{"compound": "S1 Te1 Zn2", "space_group": "R3m", "system": "uniaxial ε_[0001] = +2.25%, ε_⊥ = 0", "method": "PBE", "energy relative to the unstrained cell [meV/atom]": 3.435, "uniaxial stress, positive in tension [GPa]": 2.273}
{"compound": "half-Heusler TiPtGe", "space_group": "F-43m", "method": "optB88-vdW", "formation energy [eV/atom]": -0.85}
{"compound": "half-Heusler LiCdP", "space_group": "F-43m", "method": "HSE06, on r2SCAN+rVV10's cells", "change in the HSE06 band gap for 1% of stretch in the plane [meV]": -103}
{"compound": "Cs1 Pd2 Si2", "space_group": "I4/mmm", "method": "r2SCAN", "density [g/cm³]": 5.27, "energy above competing phases [meV/atom]": 131, "cohesive energy [eV/atom]": 3.99, "states at Fermi level [per eV per atom]": 0.42}
{"compound": "F7 H1 Mg2 Zn2", "space_group": "Cm", "method": "PBE", "mean electron effective mass [m_e]": 1.31}
{"compound": "F2 Na2 Ni1 O4 S1", "space_group": "C2/m", "system": "element: Na", "method": "r2SCAN", "energy above rivals once emptied of Na [meV per atom]": 223}
{"compound": "Cu", "space_group": "Fm-3m", "system": "-2.4% biaxial strain in the (001) plane", "method": "PBEsol", "density [g/cm³]": 9.478, "mean distance to the nearest neighbour [Å]": 2.460, "shortest distance from Cu to its first shell of neighbours [Å]": 2.460, "longest distance from Cu to its first shell of neighbours [Å]": 2.532, "strain normal to the (001) plane [%]": 3.253, "lab value": "unstrained Cu (fc cubic, Fm-3m): density 8.96 g/cm³ (293 K)"}
{"compound": "Ag1 Al3 Cu1", "space_group": "P3m1", "method": "r2SCAN", "resistivity times mean free path, ρλ (in the basal plane) [10⁻¹⁶ Ω m²]": 13.72, "resistivity times mean free path, ρλ (along c) [10⁻¹⁶ Ω m²]": 15.04, "Poisson's ratio (Hill average)": 0.331, "longitudinal speed of sound in a polycrystal [km/s]": 5.489, "transverse speed of sound in a polycrystal [km/s]": 2.761, "elastic Debye temperature [K]": 365.3}